[r²SCAN] orthorhombic Al2EuGe [Pnma, No. 62]: nearest neighbours (Al–Ge) = 2.49 Å, nearest neighbours (Al–Al) = 2.61 Å, nearest neighbours (Eu–Ge) = 3.14 Å
[r²SCAN] rhombohedral InSSeZr [R3m, No. 160]: nearest neighbours (Zr–S) = 2.59 Å, nearest neighbours (Zr–Se) = 2.69 Å, nearest neighbours (In–S) = 3.31 Å
[r²SCAN] tetragonal ordered Ba0.5Sr0.5AgO2 [I4/mmm, No. 139]: nearest neighbours (Ag–O) = 2.12 Å, nearest neighbours (Ba–O) = 2.76 Å, nearest neighbours (Sr–O) = 2.76 Å
[r²SCAN] MgZnPbAs2 [P3m1]: nearest neighbours (Zn–As) = 2.59 Å, nearest neighbours (Mg–As) = 2.62 Å, nearest neighbours (Pb–As) = 3.11 Å
[r2SCAN+rVV10] orthorhombic Br5In2SrTl [Cmc21, No. 36]: nearest neighbours (Sr–Br) = 3.02 Å, nearest neighbours (In–Br) = 3.10 Å, nearest neighbours (Tl–Br) = 3.15 Å
[r²SCAN] GeSi7 [P-43m]: nearest neighbours (Si–Si) = 2.36 Å, nearest neighbours (Ge–Si) = 2.39 Å
[r²SCAN] orthorhombic Mo5Nb6Si [Immm, No. 71]: nearest neighbours (Nb–Mo) = 2.73 Å, nearest neighbours (Nb–Si) = 2.80 Å
[r2SCAN+rVV10] monoclinic CePb2Te6Tl3 [C2/m, No. 12]: nearest neighbours (Ce–Te) = 3.08 Å, nearest neighbours (Pb–Te) = 3.22 Å, nearest neighbours (Tl–Te) = 3.31 Å
[r2SCAN+U] schafarzikite (FeO4Sb2): nearest neighbours (Sb–O) = 1.94 Å, nearest neighbours (Fe–O) = 2.11 Å
[r2SCAN+U] monoclinic CoF6Na2Tl2 [C2/m, No. 12]: nearest neighbours (Co–F) = 2.06 Å, nearest neighbours (Na–F) = 2.30 Å, nearest neighbours (Tl–F) = 2.70 Å
[r²SCAN] Y2Pd3AuSi4 [P-4m2]: nearest neighbours (Si–Si) = 2.31 Å, nearest neighbours (Pd–Si) = 2.45 Å, nearest neighbours (Au–Si) = 2.50 Å, nearest neighbours (Y–Si) = 3.15 Å
[r²SCAN] cubic BeFe2W [Fm-3m, No. 225]: nearest neighbours (Fe–Be) = 2.48 Å, nearest neighbours (W–Fe) = 2.48 Å
[r2SCAN+U] Li2CuPtO4 [P2/m]: nearest neighbours (Cu–O) = 1.98 Å, nearest neighbours (Pt–O) = 2.03 Å, nearest neighbours (Li–O) = 2.09 Å
[r²SCAN] orthorhombic Ca2Ga8Y [Immm, No. 71]: nearest neighbours (Ga–Ga) = 2.40 Å, nearest neighbours (Y–Ga) = 3.19 Å, nearest neighbours (Ca–Ga) = 3.23 Å
[r2SCAN+rVV10] orthorhombic CaInRbTe3 [Cmcm, No. 63]: nearest neighbours (In–Te) = 2.74 Å, nearest neighbours (Ca–Te) = 3.19 Å, nearest neighbours (Rb–Te) = 3.69 Å
[r²SCAN] rhombohedral CCr2Ir [R3m, No. 160]: nearest neighbours (Cr–C) = 1.93 Å, nearest neighbours (Cr–Ir) = 2.63 Å
[r²SCAN] orthorhombic ScZn3 [Pnma, No. 62]: nearest neighbours (Zn–Zn) = 2.49 Å, nearest neighbours (Sc–Zn) = 2.83 Å
[r²SCAN] BaCu2Ga5 [Immm]: nearest neighbours (Cu–Ga) = 2.37 Å, nearest neighbours (Ba–Cu) = 3.40 Å
[r²SCAN] orthorhombic KSO3Cl (potassium chlorosulfonate) [Pnma, No. 62]: nearest neighbours (S–O) = 1.44 Å, nearest neighbours (S–Cl) = 2.14 Å, nearest neighbours (K–O) = 2.69 Å
[r²SCAN] orthorhombic Li2Si2O5 (LS2) [Ccc2, No. 37]: nearest neighbours (Si–O) = 1.58 Å, nearest neighbours (Li–O) = 1.93 Å
[r2SCAN+rVV10] trigonal BaInP [P3m1, No. 156]: nearest neighbours (In–P) = 2.76 Å, nearest neighbours (Ba–P) = 3.15 Å
[r²SCAN] cubic CaIrO6Rb2 [Fm-3m, No. 225]: nearest neighbours (Ir–O) = 1.87 Å, nearest neighbours (Ca–O) = 2.33 Å, nearest neighbours (Rb–O) = 2.98 Å
[r2SCAN+rVV10] monoclinic ordered ZrTe0.5Se1.5 [C2/m, No. 12]: nearest neighbours (Zr–Se) = 2.67 Å, nearest neighbours (Zr–Te) = 2.90 Å
[r2SCAN+U] monoclinic BaF7MoZn [P21/c, No. 14]: nearest neighbours (Zn–F) = 1.92 Å, nearest neighbours (Mo–F) = 2.03 Å, nearest neighbours (Ba–F) = 2.64 Å